HSE06 run on CN in Pnnm, orthorhombic finished: volume of the unit cell = 48.51 Å³, number of formula units Z = 4, volume per atom = 6.064 Å³
GGA-PBEsol run on Ag2SI4 in I4/m, tetragonal finished: volume of the unit cell (14 atoms) = 453.5 Å³
rMS-RPBEl run on KInW2O8 in P-3m1 finished: volume of the unit cell (12 atoms) = 241.4 Å³
GGA-PBE run on cesium barium arsenide Cs4BaAs2 in C2/c, monoclinic finished: volume of the unit cell = 1425 Å³, number of atoms in the cell = 28
r2SCAN+rVV10 run on K3SbO4 in P-1, triclinic finished: volume of the unit cell = 280.3 Å³, number of formula units Z = 2, volume per atom = 17.52 Å³
r2SCAN+rVV10 run on barium lanthanum selenide Ba2La2Se5 in Cmce, orthorhombic finished: volume of the unit cell = 1086 Å³, number of atoms in the cell = 36
r2SCAN+rVV10 run on palladium nickel telluride Pd2NiTe2 in Ibam, orthorhombic finished: volume of the unit cell (20 atoms) = 366.8 Å³
MACE-MPA-0 (machine-learned potential) run on intermetallic FeNi in Pm-3m, cubic finished: volume of the unit cell = 23.49 Å³, number of formula units Z = 1
TM run on intermetallic W2Ga in I4/mcm, tetragonal finished: volume of the unit cell = 182.1 Å³, number of atoms in the cell = 12, volume per atom = 15.17 Å³
PET-OMat-S (machine-learned potential) run on ruthenium palladium iridium silicide RuPd2Ir3Si3 in Amm2, orthorhombic finished: volume of the unit cell = 258.9 Å³, number of formula units Z = 2
r²SCAN run on strontium nickel platinum germanide Sr2NiPt4Ge3 in P-4m2, tetragonal finished: volume of the unit cell (10 atoms) = 191.8 Å³, volume per atom = 19.18 Å³
MACE-MPA-0 (machine-learned potential) run on neodymium cuprate in I4/mmm, tetragonal finished: volume of the unit cell = 195.3 Å³, number of atoms in the cell = 14
r2SCAN+rVV10 run on Cs2(N3)Br in P4/mmm, tetragonal finished: volume of the unit cell = 166.4 Å³, number of atoms in the cell = 6, volume per atom = 27.73 Å³
r²SCAN run on RbSrBO3 in P63/mmc, hexagonal finished: volume of the unit cell = 187.8 Å³, number of formula units Z = 2
r²SCAN run on Y2Ga3Si2 in C2/m finished: volume of the unit cell (Z = 2) = 268.2 Å³
PET-OMAD-S+D3(BJ) (machine-learned potential) run on Mg4Hg2Te3S3 in P1 finished: volume of the unit cell (12 atoms) = 326.0 Å³
r2SCAN+rVV10 run on barium silver telluride BaAg2Te2 in Pnma, orthorhombic finished: volume of the unit cell (Z = 4) = 593.6 Å³
SevenNet-l3i5+D3(BJ) (machine-learned potential) run on IrSF in P3m1 finished: volume of the unit cell (Z = 1) = 48.24 Å³
GFN1-xTB (tight binding) run on tin silicide Sn3Si5 in R3m, rhombohedral finished: volume of the unit cell (hexagonal axes) = 617.3 Å³, number of formula units Z = 3, volume per atom = 25.72 Å³
GGA-PBEsol run on calcium mercury oxide Ca2HgO3 in Immm, orthorhombic finished: volume of the unit cell (12 atoms) = 164.5 Å³, volume per atom = 13.71 Å³
r²SCAN run on intermetallic Ba5Bi4 in Cmce, orthorhombic finished: volume of the unit cell (36 atoms) = 1566 Å³, volume per atom = 43.51 Å³
r²SCAN run on intermetallic Rh5Pt4 in I4/mmm, tetragonal finished: volume of the unit cell (Z = 2) = 259.4 Å³
r2SCAN+U run on calcium manganate in Pnma, orthorhombic finished: volume of the unit cell = 206.0 Å³, number of atoms in the cell = 20, volume per atom = 10.30 Å³
GGA-PBEsol run on Sc2NO in C2/m, monoclinic finished: volume of the unit cell = 87.53 Å³, number of formula units Z = 2